Simulation summary

| compound | space group | method | spin Hall conductivity in HSE06 [ħ/e S/cm] | spin Hall conductivity in HSE06 with the spin along its own flow [ħ/e S/cm] |
|---|---|---|---|---|
| telluronevskite (Bi3TeSe2) | P-3m1 | HSE06, intrinsic part, bands filled at 300 K | 105 | 151 |